DFT results

1. ZrV6Ge6 [P6/mmm]: r2SCAN ΔEf -0.48 eV atom⁻¹
2. tetragonal Fe3CoAl4 [#123]: r2SCAN ħω_p (intraband, unscreened) 2.79 eV, lowest plasmon energy ħω_pl 19.06 eV, solar energy absorption of an opaque layer 49 %, fraction of daylight transmitted by a 10-nm-thick film 23 %, spectral width of the indefinite-permittivity range 0.00 eV, mean imaginary dielectric constant ε₂ due to interband transitions at wavelengths of 800 to 2500 nm 20